Calculated properties

PET-OMat-S (machine-learned potential) predicts that V3WSi2C2 (P3m1) has a K0 of 208 GPa.

r2SCAN+U gives GaCrTiO6 (P42nm) a principal component of the electric field gradient at the gallium site of 2.20 ×10²¹ V/m², a Ga quadrupolar asymmetry parameter ηQ of 0.96, an unsigned quadrupole coupling constant (QCC) of Ga of 9.08 MHz, a max. NQR freq. (Ga) of 5.19 MHz, a principal component of the electric field gradient at the chromium site of 5.61 ×10²¹ V/m² and a Cr quadrupolar asymmetry parameter ηQ of 0.12.